Computed values

Crystal & Space group & Case & Theory & ΔE$_{ads}$ of undissociated H$_2$ at the r²SCAN level [eV] \\
\hline
Sc$_4$TeS$_2$ & #166 & (10$\bar{1}$7) face & DFT-r2SCAN & -0.18 \\